DFT results

* FeWN2 (P63/mmc): r²SCAN conventional cell volume 78.32 Å³, number of formula units Z 2, volume per atom 9.790 Å³
* SnBiSe3 (R-3): PET-OMat-S+D3(BJ) (machine-learned potential) conventional cell volume (hexagonal axes) 856.2 Å³, number of formula units Z 6
* Ca<sub>2</sub>SbTaO<sub>6</sub> (I4/m, #87): GGA-PBE conventional cell volume (Z = 2) 279.4 Å³
* KLuS<sub>2</sub> (potassium lutetium sulfide) (R-3m, #166): r²SCAN+rVV10 conventional cell volume (hexagonal axes, 12 atoms) 292.6 Å³, volume per atom 24.38 Å³
* HfGeTe<sub>3</sub> (P2<sub>1</sub>/m, #11): r²SCAN+rVV10 conventional cell volume 306.7 Å³, number of formula units Z 2
* orthorhombic cobalt monophosphide: HSEsol conventional cell volume (8 atoms) 86.48 Å³
* Hg4SSe3 (Cm): Stillinger-Weber (force field) conventional cell volume 437.5 Å³, number of formula units Z 2
* iron arsenide Fe<sub>3</sub>As (P6<sub>3</sub>/mmc, #194): GGA-PBEsol conventional cell volume (8 atoms) 91.44 Å³
* MgMn2Zn3Se6 (P-62m): SevenNet-0 (machine-learned potential) conventional cell volume 279.8 Å³, number of formula units Z 1
* ordered ReAs<sub>0.25</sub>P<sub>0.75</sub> (R3, #146): r²SCAN conventional cell volume (hexagonal axes) 350.2 Å³, number of atoms in the cell 24
* C<sub>10</sub>H<sub>6</sub>Te<sub>2</sub> (P-1, #2): HSE06+D3 conventional cell volume 474.1 Å³, number of formula units Z 2
* Sc-Ir-Ga compound ScIrGa (Pnma, #62): r²SCAN conventional cell volume (Z = 4) 203.4 Å³, volume per atom 16.95 Å³
* YCoC2 (Amm2): r²SCAN conventional cell volume (Z = 2) 95.44 Å³
* Ga<sub>3</sub>AlP<sub>2</sub>As<sub>2</sub> (R3m, #160): r²SCAN conventional cell volume (hexagonal axes) 516.6 Å³, number of formula units Z 3
* zirconium iron phosphide ZrFe<sub>2</sub>P<sub>2</sub> (P-3m1, #164): r²SCAN conventional cell volume 73.90 Å³, number of atoms in the cell 5, volume per atom 14.78 Å³
* TlSe-type In<sub>0.5</sub>Ga<sub>0.5</sub>Te (I4/mcm, #140): DFT-LDA conventional cell volume (16 atoms) 442.0 Å³